Crystal & Symmetry & Method & Unit-cell volume [Å³] & Number of atoms in the cell \\
\hline
Ni₄Pt₅ & #139 & DFT-r2SCAN & 243.9 & 18 \\
BiF₁₂MgSb & #1 & DFT (LDA) & 182.1 & 15 \\